First-principles data

Calculations on B2CoMgO5 (No. 2) with r2SCAN+U yield a cell volume (Z = 2) of 172.8 Å³.

With r²SCAN, we obtain for Ni2Pd3 (No. 213) a volume of the unit cell of 267.2 Å³, a number of atoms in the cell of 20 and a volume per atom of 13.36 Å³.